DFT results

compound; case; functional; defect's formation energy in mid-gap, under the growth that favours it [eV]
c-In2O3; Ni incorporated on the In sublattice (Ni_In); the study of a defect (r2SCAN, against HSE06's band edges); 0.75